Calculated properties

hybrid DFT (HSE06) run on rhombohedral GaNiBi₂O₆ (R3), (0001)-oriented surface, Ni-terminated, with 3 O beneath, from the bulk band edges finished: CBM depth below vacuum = 4.21 eV
PET-OMAD-S (machine-learned potential) run on MgTa2C (R-3m) finished: E_f = -0.34 eV/atom
r2SCAN with HSE06 band edges run on Sc6TeO12 (R-3), interstitial Te, in the growth that favours it most (remark: further charges may be stable) finished: ΔE_f(q = +6) with the Fermi energy at the VBM = -7.70 eV, ΔE_f(q = +2) with the Fermi energy at the VBM = 1.30 eV
r2SCAN+rVV10 run on monoclinic MoOF₄ (P2₁/c) finished: elastic stiffness C46 = -0.7 GPa
r2SCAN+rVV10 shifted to the HSE06 gap run on C12H18N4O2 (C2/c) finished: direct absorption edge (α = 1 μm⁻¹) = 4.53 eV, theoretical offset of the absorption onset above the band gap = 0.00 eV, direct absorption edge (α = 10 μm⁻¹) = 4.56 eV, direct optical absorption coefficient α at λ = 589 nm = 0.00 per μm, ideal PCE at 0.5 μm absorber thickness (direct transitions only) = 0.0 %
DFT (r2SCAN) run on Y4ZrAs5 (I4/m) (remark: metallic, and in good metals electrons carry most of the heat) finished: Pugh's ratio B/G = 1.45, compressional wave velocity = 5.47 km/s, transverse sound velocity = 3.27 km/s, mean sound velocity v_m = 3.62 km/s, Θ_D = 376 K, minimum lattice thermal conductivity = 0.81 W m⁻¹ K⁻¹
DFT (r2SCAN) run on tetragonal Rh₂SrSi₂ (I4/mmm) finished: wavelength of the reflectance dip = 480 nm, reflectance at the dip minimum = 38 %
r2SCAN+DMFT at 300 K with a fixed double counting, paramagnetic run on orthorhombic MnHfB₄ (Pbam), double counting: fixed, bands: r2scan, kelvin: 300 finished: PM-state E_gap (DMFT) = 0.0 eV, DMFT mass renormalization = 1.25, DMFT-calculated electronic heat capacity coefficient per f.u. = 4.5 mJ/(mol K²), maximum persistent local magnetic moment along one axis in the paramagnetic state (DMFT) = 0.10 μ_B, largest DMFT instantaneous on-site magnetic moment (z component) = 1.79 μ_B
RPA@r2SCAN run on orthorhombic ordered Zr₀.₅Ti₀.₅S (Pmma) finished: E_f = -1.70 eV/atom
Boltzmann equation in PET-OMat, on a structure that the potential relaxed and DFT didn't run on AlMoO3 (P63/mmc), temperature: 300, grain: 20 finished: average phonon broadening relative to mode frequency at room temperature from the BTE with a machine-learning force field = 0.53 %, coherence fraction κ_C/κ_L at room temperature (MLIP, BTE) = 0.33 %, τ_4ph⁻¹/τ_tot⁻¹ for heat-carrying phonons at room temperature (machine-learned potential, Boltzmann equation) = 2.0 %, MFP below which phonons contribute 50% of κ_lat at room temperature (ML potential, BTE) = 119.1 nm
HSE06+SOC run on hexagonal BaSb (P-62m), negative charge carriers (e⁻) finished: Seebeck coefficient S at room temperature and doping concentration 1e+18 cm⁻³ = -416 uV/K, Seebeck coefficient S at room temperature and doping concentration 1e+19 cm⁻³ = -228 uV/K, Seebeck coefficient S at room temperature and doping concentration 1e+20 cm⁻³ = -94 uV/K, Seebeck coefficient S at room temperature and doping concentration 1e+21 cm⁻³ = -46 uV/K
DFT (r2SCAN) run on monoclinic Ga₄InCu₂ (C2/m), ε_biax = -1.5% in the (100) plane finished: volume per atom = 16.9 A^3/atom
optB88-vdW run on hexagonal NbB₂ finished: N(E) within ~0.4 eV of E_F = 0.332 states/eV per atom
DFT (PBEsol) run on tetragonal Zn₅Ag₂Rh (I4/mmm), (100)-oriented surface, thickness t = 7.8 Å (remark: doubtful) finished: N(E) within ~0.2 eV of E_F = 0.277 states/eV per atom
r2SCAN+rVV10 run on ZnGa₂O₄(110) grown on Ni(110) (remark: this method missed its lab check) finished: cross-plane DC dielectric constant of the film = 10.5
DFT (PBEsol) run on tetragonal InY₇N₇ (P4/mmm) finished: volume per atom = 15.0 A^3/atom